DFT results

InPPd₅ (space group P4/mmm) was studied in r2SCAN meta-GGA, where its logarithmic average phonon frequency ω_log in r2SCAN equals 14.4 meV and its r2SCAN-calculated λ × mean-squared phonon energy equals 50 meV².
Ni5Cu2Ga2 (space group C2/m) was studied in r2SCAN meta-GGA, where its reflectance at 450 nm equals 52 %, its reflectance at 550 nm equals 58 %, its reflectance at 633 nm equals 63 % and its reflectance at 650 nm equals 64 %.